First-principles data

CaAs₂O₆ in No. 162, As self-interstitial, at the chemical potential limit most favorable to the defect
functional: r2SCAN with HSE06 band edges
formation energy with Fermi level in mid gap: 4.25 eV

In2SbP in I-42d, at 600 K
functional: r2SCAN+rVV10
frequency below which heat is carried (50%): 29 cm-1
frequency below which heat is carried (90%): 83 cm-1

scheelite-type ScVO4 in I41/a
functional: DFT-LDA
formation energy: -3.21 eV per atom

Ba5Rh3 in P63/mcm
functional: r²SCAN
mean Bader charge (Ba): 0.98 e
mean Bader charge (Rh): -1.63 e

AgAsO3 in R-3
functional: r²SCAN
hole mass (in the ab plane): 2.6 m_e
hole mass (along c): 1.1 m_e

Mg2Ga2S2Se3 in P-3m1
functional: rev-vdW-DF2
volume: 22.3 Å³ per atom

Au₂Ag₇ in No. 189
functional: r²SCAN
nearest neighbours (Ag–Au): 2.78 Å
nearest neighbours (Ag–Ag): 2.83 Å

AgPd₂Cr in No. 123
functional: OFR2
volume: 14.9 Å³ per atom

HgRbBr₃ in No. 221
functional: optB86b-vdW
density of states within about 0.2 eV of the Fermi level: 0.181 states/eV per atom

Ir₄La₂GeSi₃ in No. 115
functional: PET-OMat-S (machine-learned potential)
lowest optical phonon at the zone centre (negative if imaginary): 69.02 cm⁻¹

YAgS2 in Pnma
functional: r²SCAN
gap slope with pressure: -43.1 meV/GPa
computed gap slope with log volume: 3.34 eV
computed least direct gap slope with log volume: 3.73 eV
hydrostatic bulk modulus: 77.5 GPa

barium gallate in No. 40
functional: r²SCAN
powder d: 1.39 pm/V
largest d with pump and harmonic polarised alike: 2.27 pm/V
Miller ratio: 0.126 pm/V

AlAuNbTi in No. 47
functional: r²SCAN
interband ε2 (0.5 eV): 104
interband ε2 (0.75 eV): 53
interband ε2 (1 eV): 41
interband ε2 (1.25 eV): 33
interband ε2 (1.5 eV): 21
interband ε2 (2 eV): 16

ZnHgCdSnS₄ in No. 6
functional: BEEF-vdW
lowest optical phonon at the zone centre (negative if imaginary): 24.79 cm⁻¹

MgZrN2 in I41/amd
functional: r2SCAN+SOC
remark: The undoped crystal's own electrons and holes change the coefficient by 10 μV/K or more up to 10¹⁸ per cm³ at 900 K, and the second set's often at heavier doping and lower temperature too. Those values hang on the gap, and on giving electrons and holes the same relaxation time. r2SCAN usually makes a gap too narrow. HSE06 gives these bands a gap of 1.57 eV
undoped Seebeck coefficient (a, 600 K): -449 μV/K
undoped Seebeck coefficient (a, 900 K): -303 μV/K
undoped Seebeck coefficient (c, 600 K): 307 μV/K
undoped Seebeck coefficient (c, 900 K): 233 μV/K

ReRbCsO₄ in No. 82
functional: GGA-PBEsol
volume: 28.7 Å³ per atom

Ba4Nb2TeO12 in R3m, Dy on Ba's site, site 3a at 0 0 0
functional: r2SCAN with HSE06 band edges
remark: 4f levels left out
transition level above valence band (+1/-1): 2.74 eV
transition level below conduction band (+1/-1): 1.69 eV

kagome iron monostannide, absolute temperature 600 K
functional: r²SCAN
median free path (heat carriers): 8.1 nm
median speed (heat carriers): 2.2 km/s
median lifetime (heat carriers): 3.6 ps

Ti₃ZrN in No. 221
functional: r²SCAN
shear modulus: 68 GPa
Young's modulus: 179 GPa

Ru3AlNi2 in P3m1
functional: r²SCAN
shear modulus (Hill average): 121.8 GPa
Young's modulus (Hill average): 314.1 GPa
elastic constant C11: 426.1 GPa
elastic constant C12: 160.0 GPa
elastic constant C13: 153.7 GPa
elastic constant C33: 443.4 GPa

Ga₂Sc₆O in No. 225
functional: r²SCAN
net magnetic moment: 0.41 μB per atom

rhombohedral GST-427
functional: r2SCAN+D4
net magnetic moment: 0.00 μB per atom

AlAgMg₂ in No. 194
functional: r²SCAN
formation energy: -0.09 eV per atom

HfHgN₂ in No. 166
functional: PBE0-1/3
volume: 14.8 Å³ per atom